| Crystal | Symmetry | Method | Permittivity at 633 nm (ε1) | Permittivity at 633 nm (ε2) |
|---|---|---|---|---|
| Ir₃Rh₃W₂ | Amm2, No. 38 | DFT (r2SCAN) | 21 | 38 |